r2SCAN meta-GGA run on CeEu3O6 (R-3) finished: resistivity–mean free path product along the worst axis = 142 ×10⁻¹⁶ Ω m², current spin polarization = 100 %
r2SCAN meta-GGA run on Ba8La (I4/mmm) finished: resistivity–mean free path product along the worst axis = 49.2 ×10⁻¹⁶ Ω m², current spin polarization = 41 %
r2SCAN meta-GGA run on Ta6CrGa2 (P-62m) finished: total DOS at the Fermi energy calculated with SOC = 0.83 per eV per atom
HSE06 hybrid DFT run on ordered PdSe0.5S1.5 (P21), under biaxial strain of -1.6% in the (001) plane finished: calculated band gap = 1.10 eV